Computed values

With HSE06 + spin-orbit coupling, we obtain for electrons in Sn(PO4)F [Pnma] a Seebeck coefficient (1e+18 cm⁻³ doping, 600 K) of -490 μV K⁻¹, a Seebeck coefficient (1e+19 cm⁻³ doping, 600 K) of -295 μV K⁻¹ and a Seebeck coefficient (1e+20 cm⁻³ doping, 600 K) of -122 μV K⁻¹. With HSE06 + spin-orbit coupling, we obtain for electron carriers in Ca3P3N7 [P2/c] a Seebeck coefficient (1e+18 cm⁻³ doping, 600 K) of -691 μV K⁻¹, a Seebeck coefficient (1e+19 cm⁻³ doping, 600 K) of -493 μV K⁻¹, a Seebeck coefficient (1e+20 cm⁻³ doping, 600 K) of -302 μV K⁻¹ and a Seebeck coefficient (1e+21 cm⁻³ doping, 600 K) of -137 μV K⁻¹. With HSE06 + spin-orbit coupling, we obtain for holes in ZnNa2Si2O6 [Fdd2] (remark: The holes are so heavy that they may hop rather than move in bands, which the calculation assumes) a Seebeck coefficient (1e+18 cm⁻³ doping, 600 K) of 870 μV K⁻¹, a Seebeck coefficient (1e+19 cm⁻³ doping, 600 K) of 672 μV K⁻¹, a Seebeck coefficient (1e+20 cm⁻³ doping, 600 K) of 474 μV K⁻¹ and a Seebeck coefficient (1e+21 cm⁻³ doping, 600 K) of 275 μV K⁻¹. Calculations on electron carriers in InLiP2O7 [P2_1] with HSE06 + spin-orbit coupling yield a Seebeck coefficient (1e+18 cm⁻³ doping, 600 K) of -504 μV K⁻¹, a Seebeck coefficient (1e+19 cm⁻³ doping, 600 K) of -308 μV K⁻¹ and a Seebeck coefficient (1e+20 cm⁻³ doping, 600 K) of -132 μV K⁻¹. Calculations on electron carriers in PbCs2Cl6 [Fm-3m] with HSE06 + spin-orbit coupling yield a Seebeck coefficient (1e+18 cm⁻³ doping, 600 K) of -490 μV K⁻¹, a Seebeck coefficient (1e+19 cm⁻³ doping, 600 K) of -295 μV K⁻¹ and a Seebeck coefficient (1e+20 cm⁻³ doping, 600 K) of -123 μV K⁻¹. With HSE06 + spin-orbit coupling, we obtain for holes in Na2CsBO3 [Pmmn] a Seebeck coefficient (1e+18 cm⁻³ doping, 600 K) of 805 μV K⁻¹, a Seebeck coefficient (1e+19 cm⁻³ doping, 600 K) of 606 μV K⁻¹, a Seebeck coefficient (1e+20 cm⁻³ doping, 600 K) of 408 μV K⁻¹ and a Seebeck coefficient (1e+21 cm⁻³ doping, 600 K) of 211 μV K⁻¹. Calculations on electron carriers in Pt4SrP6 [C2/c] with HSE06 + spin-orbit coupling yield a Seebeck coefficient (1e+18 cm⁻³ doping, 600 K) of -510 μV K⁻¹, a Seebeck coefficient (1e+19 cm⁻³ doping, 600 K) of -315 μV K⁻¹, a Seebeck coefficient (1e+20 cm⁻³ doping, 600 K) of -143 μV K⁻¹ and a Seebeck coefficient (1e+21 cm⁻³ doping, 600 K) of -53 μV K⁻¹. With r2SCAN + spin-orbit coupling, we obtain for electron carriers in Ni3Ta2S8 [Pbam] (remark: The undoped crystal's own electrons and holes change the coefficient by 10 μV/K or more up to 10¹⁸ per cm³ at 600 K and up to 10¹⁹ at 900 K, and the second set's often at heavier doping and lower temperature too. Those values hang on the gap, and on giving electrons and holes the same relaxation time. r2SCAN usually makes a gap too narrow) a Seebeck coefficient (1e+18 cm⁻³ doping, 600 K) of -610 μV K⁻¹, a Seebeck coefficient (1e+19 cm⁻³ doping, 600 K) of -480 μV K⁻¹, a Seebeck coefficient (1e+20 cm⁻³ doping, 600 K) of -286 μV K⁻¹ and a Seebeck coefficient (1e+21 cm⁻³ doping, 600 K) of -105 μV K⁻¹. With HSE06 + spin-orbit coupling, we obtain for electron carriers in low kalsilite (AlKSiO4) a Seebeck coefficient (1e+18 cm⁻³ doping, 600 K) of -492 μV K⁻¹, a Seebeck coefficient (1e+19 cm⁻³ doping, 600 K) of -297 μV K⁻¹ and a Seebeck coefficient (1e+20 cm⁻³ doping, 600 K) of -124 μV K⁻¹. With HSE06 + spin-orbit coupling, we obtain for holes in parakeldyshite (ZrNa2Si2O7) [P-1] a Seebeck coefficient (1e+18 cm⁻³ doping, 600 K) of 744 μV K⁻¹, a Seebeck coefficient (1e+19 cm⁻³ doping, 600 K) of 545 μV K⁻¹, a Seebeck coefficient (1e+20 cm⁻³ doping, 600 K) of 347 μV K⁻¹ and a Seebeck coefficient (1e+21 cm⁻³ doping, 600 K) of 155 μV K⁻¹. Calculations on electron carriers in Bi2SrBa2 [Cmc2_1] with r2SCAN + spin-orbit coupling (remark: The undoped crystal's own electrons and holes change the coefficient by 10 μV/K or more up to 10¹⁸ per cm³ at 900 K, and the second set's often at heavier doping and lower temperature too. Those values hang on the gap, and on giving electrons and holes the same relaxation time. r2SCAN usually makes a gap too narrow. HSE06 gives these bands a gap of 0.88 eV) yield a Seebeck coefficient (1e+18 cm⁻³ doping, 600 K) of -473 μV K⁻¹, a Seebeck coefficient (1e+19 cm⁻³ doping, 600 K) of -280 μV K⁻¹, a Seebeck coefficient (1e+20 cm⁻³ doping, 600 K) of -118 μV K⁻¹ and a Seebeck coefficient (1e+21 cm⁻³ doping, 600 K) of -55 μV K⁻¹. Calculations on electrons in beta-ZrSi [Cmcm] with HSE06 + spin-orbit coupling yield a Seebeck coefficient (1e+18 cm⁻³ doping, 600 K) of -21 μV K⁻¹, a Seebeck coefficient (1e+19 cm⁻³ doping, 600 K) of -21 μV K⁻¹, a Seebeck coefficient (1e+20 cm⁻³ doping, 600 K) of -21 μV K⁻¹ and a Seebeck coefficient (1e+21 cm⁻³ doping, 600 K) of -20 μV K⁻¹. Calculations on holes in MgY2Se4 spinel with HSE06 + spin-orbit coupling yield a Seebeck coefficient (1e+18 cm⁻³ doping, 600 K) of 619 μV K⁻¹, a Seebeck coefficient (1e+19 cm⁻³ doping, 600 K) of 421 μV K⁻¹, a Seebeck coefficient (1e+20 cm⁻³ doping, 600 K) of 230 μV K⁻¹ and a Seebeck coefficient (1e+21 cm⁻³ doping, 600 K) of 80 μV K⁻¹. Calculations on electron carriers in PtCs2I6 [Fm-3m] with r2SCAN + spin-orbit coupling (remark: The undoped crystal's own electrons and holes change the coefficient by 10 μV/K or more up to 10¹⁸ per cm³ at 600 K and up to 10¹⁹ at 900 K, and the second set's often at heavier doping and lower temperature too. Those values hang on the gap, and on giving electrons and holes the same relaxation time. r2SCAN usually makes a gap too narrow. HSE06 gives these bands a gap of 1.04 eV) yield a Seebeck coefficient (1e+18 cm⁻³ doping, 600 K) of -402 μV K⁻¹, a Seebeck coefficient (1e+19 cm⁻³ doping, 600 K) of -357 μV K⁻¹, a Seebeck coefficient (1e+20 cm⁻³ doping, 600 K) of -175 μV K⁻¹ and a Seebeck coefficient (1e+21 cm⁻³ doping, 600 K) of -46 μV K⁻¹. Calculations on electron carriers in LiH2C5O4 [P-1] with HSE06 + spin-orbit coupling (remark: The electrons are so heavy that they may hop rather than move in bands, which the calculation assumes) yield a Seebeck coefficient (1e+18 cm⁻³ doping, 600 K) of -753 μV K⁻¹, a Seebeck coefficient (1e+19 cm⁻³ doping, 600 K) of -555 μV K⁻¹, a Seebeck coefficient (1e+20 cm⁻³ doping, 600 K) of -356 μV K⁻¹ and a Seebeck coefficient (1e+21 cm⁻³ doping, 600 K) of -149 μV K⁻¹. With r2SCAN + spin-orbit coupling, we obtain for electron carriers in γ-Sr2GeSe4 a Seebeck coefficient (1e+18 cm⁻³ doping, 600 K) of -487 μV K⁻¹, a Seebeck coefficient (1e+19 cm⁻³ doping, 600 K) of -292 μV K⁻¹ and a Seebeck coefficient (1e+20 cm⁻³ doping, 600 K) of -121 μV K⁻¹. Calculations on electrons in ErOF [R-3m] with HSE06 yield a Seebeck coefficient (1e+18 cm⁻³ doping, 600 K) of -723 μV K⁻¹, a Seebeck coefficient (1e+19 cm⁻³ doping, 600 K) of -524 μV K⁻¹, a Seebeck coefficient (1e+20 cm⁻³ doping, 600 K) of -326 μV K⁻¹ and a Seebeck coefficient (1e+21 cm⁻³ doping, 600 K) of -132 μV K⁻¹. With r2SCAN + spin-orbit coupling, we obtain for electrons in CuHg2AlS4 [I-4] (remark: The undoped crystal's own electrons and holes change the coefficient by 10 μV/K or more up to 10¹⁸ per cm³ at 600 K and up to 10¹⁹ at 900 K, and the second set's often at heavier doping and lower temperature too. Those values hang on the gap, and on giving electrons and holes the same relaxation time. r2SCAN usually makes a gap too narrow. HSE06 gives these bands a gap of 1.33 eV) a Seebeck coefficient (1e+18 cm⁻³ doping, 600 K) of -305 μV K⁻¹, a Seebeck coefficient (1e+19 cm⁻³ doping, 600 K) of -147 μV K⁻¹ and a Seebeck coefficient (1e+20 cm⁻³ doping, 600 K) of -53 μV K⁻¹. With HSE06 + spin-orbit coupling, we obtain for electrons in Cd5Te4S [R3m] a Seebeck coefficient (1e+18 cm⁻³ doping, 600 K) of -327 μV K⁻¹, a Seebeck coefficient (1e+19 cm⁻³ doping, 600 K) of -151 μV K⁻¹ and a Seebeck coefficient (1e+20 cm⁻³ doping, 600 K) of -45 μV K⁻¹. With HSE06 + spin-orbit coupling, we obtain for holes in InBiS3 [Pnma] a Seebeck coefficient (1e+18 cm⁻³ doping, 600 K) of 748 μV K⁻¹, a Seebeck coefficient (1e+19 cm⁻³ doping, 600 K) of 550 μV K⁻¹, a Seebeck coefficient (1e+20 cm⁻³ doping, 600 K) of 354 μV K⁻¹ and a Seebeck coefficient (1e+21 cm⁻³ doping, 600 K) of 175 μV K⁻¹. Calculations on holes in MgBa3Ge2 [Ibam] with r2SCAN + spin-orbit coupling (remark: The undoped crystal's own electrons and holes change the coefficient by 10 μV/K or more up to 10¹⁹ per cm³ at 600 K and up to 10²⁰ at 900 K, and the second set's often at heavier doping and lower temperature too. Those values, of which some even have their sign reversed, hang on the gap, and on giving electrons and holes the same relaxation time. r2SCAN usually makes a gap too narrow. HSE06 gives these bands a gap of 0.46 eV) yield a Seebeck coefficient (1e+18 cm⁻³ doping, 600 K) of -71 μV K⁻¹, a Seebeck coefficient (1e+19 cm⁻³ doping, 600 K) of 257 μV K⁻¹, a Seebeck coefficient (1e+20 cm⁻³ doping, 600 K) of 286 μV K⁻¹ and a Seebeck coefficient (1e+21 cm⁻³ doping, 600 K) of 112 μV K⁻¹. Calculations on electron carriers in anhydrite II (CaSO4) with r2SCAN + spin-orbit coupling yield a Seebeck coefficient (1e+18 cm⁻³ doping, 600 K) of -501 μV K⁻¹, a Seebeck coefficient (1e+19 cm⁻³ doping, 600 K) of -305 μV K⁻¹ and a Seebeck coefficient (1e+20 cm⁻³ doping, 600 K) of -130 μV K⁻¹. With HSE06 + spin-orbit coupling, we obtain for electron carriers in SrHfB2O6 [R-3] a Seebeck coefficient (1e+18 cm⁻³ doping, 600 K) of -722 μV K⁻¹, a Seebeck coefficient (1e+19 cm⁻³ doping, 600 K) of -524 μV K⁻¹, a Seebeck coefficient (1e+20 cm⁻³ doping, 600 K) of -329 μV K⁻¹ and a Seebeck coefficient (1e+21 cm⁻³ doping, 600 K) of -153 μV K⁻¹. With r2SCAN + spin-orbit coupling, we obtain for holes in SrH4P2O4 [C2/c] a Seebeck coefficient (1e+18 cm⁻³ doping, 600 K) of 788 μV K⁻¹, a Seebeck coefficient (1e+19 cm⁻³ doping, 600 K) of 590 μV K⁻¹, a Seebeck coefficient (1e+20 cm⁻³ doping, 600 K) of 392 μV K⁻¹ and a Seebeck coefficient (1e+21 cm⁻³ doping, 600 K) of 198 μV K⁻¹. With HSE06 + spin-orbit coupling, we obtain for electron carriers in TiCaSi2O7 [C2] (remark: The electrons are so heavy that they may hop rather than move in bands, which the calculation assumes) a Seebeck coefficient (1e+18 cm⁻³ doping, 600 K) of -853 μV K⁻¹, a Seebeck coefficient (1e+19 cm⁻³ doping, 600 K) of -655 μV K⁻¹, a Seebeck coefficient (1e+20 cm⁻³ doping, 600 K) of -456 μV K⁻¹ and a Seebeck coefficient (1e+21 cm⁻³ doping, 600 K) of -261 μV K⁻¹. Calculations on holes in Ti2O9P2 [P-1] with HSE06 + spin-orbit coupling (remark: The holes are so heavy that they may hop rather than move in bands, which the calculation assumes) yield a Seebeck coefficient (1e+18 cm⁻³ doping, 600 K) of 752 μV K⁻¹, a Seebeck coefficient (1e+19 cm⁻³ doping, 600 K) of 554 μV K⁻¹, a Seebeck coefficient (1e+20 cm⁻³ doping, 600 K) of 355 μV K⁻¹ and a Seebeck coefficient (1e+21 cm⁻³ doping, 600 K) of 152 μV K⁻¹. With HSE06 + spin-orbit coupling, we obtain for electron carriers in inverse perovskite Ba3SiO a Seebeck coefficient (1e+18 cm⁻³ doping, 600 K) of -469 μV K⁻¹, a Seebeck coefficient (1e+19 cm⁻³ doping, 600 K) of -305 μV K⁻¹, a Seebeck coefficient (1e+20 cm⁻³ doping, 600 K) of -151 μV K⁻¹ and a Seebeck coefficient (1e+21 cm⁻³ doping, 600 K) of -60 μV K⁻¹. Calculations on holes in BaTa2O11As2 [R-3m] with HSE06 + spin-orbit coupling yield a Seebeck coefficient (1e+18 cm⁻³ doping, 600 K) of 796 μV K⁻¹, a Seebeck coefficient (1e+19 cm⁻³ doping, 600 K) of 598 μV K⁻¹, a Seebeck coefficient (1e+20 cm⁻³ doping, 600 K) of 399 μV K⁻¹ and a Seebeck coefficient (1e+21 cm⁻³ doping, 600 K) of 201 μV K⁻¹. Calculations on electrons in InAlO3 [Pnma] with HSE06 + spin-orbit coupling yield a Seebeck coefficient (1e+18 cm⁻³ doping, 600 K) of -430 μV K⁻¹, a Seebeck coefficient (1e+19 cm⁻³ doping, 600 K) of -238 μV K⁻¹ and a Seebeck coefficient (1e+20 cm⁻³ doping, 600 K) of -84 μV K⁻¹. Calculations on holes in WMg3O6 [P2_1/c] with r2SCAN + spin-orbit coupling yield a Seebeck coefficient (1e+18 cm⁻³ doping, 600 K) of 812 μV K⁻¹, a Seebeck coefficient (1e+19 cm⁻³ doping, 600 K) of 614 μV K⁻¹, a Seebeck coefficient (1e+20 cm⁻³ doping, 600 K) of 416 μV K⁻¹ and a Seebeck coefficient (1e+21 cm⁻³ doping, 600 K) of 223 μV K⁻¹. Calculations on holes in paraelectric hexagonal GaYO3 with HSE06 + spin-orbit coupling yield a Seebeck coefficient (1e+18 cm⁻³ doping, 600 K) of 724 μV K⁻¹, a Seebeck coefficient (1e+19 cm⁻³ doping, 600 K) of 527 μV K⁻¹, a Seebeck coefficient (1e+20 cm⁻³ doping, 600 K) of 334 μV K⁻¹ and a Seebeck coefficient (1e+21 cm⁻³ doping, 600 K) of 180 μV K⁻¹. With r2SCAN + spin-orbit coupling, we obtain for electron carriers in Sc2O3 [R-3c] a Seebeck coefficient (1e+18 cm⁻³ doping, 600 K) of -837 μV K⁻¹, a Seebeck coefficient (1e+19 cm⁻³ doping, 600 K) of -639 μV K⁻¹, a Seebeck coefficient (1e+20 cm⁻³ doping, 600 K) of -441 μV K⁻¹ and a Seebeck coefficient (1e+21 cm⁻³ doping, 600 K) of -246 μV K⁻¹.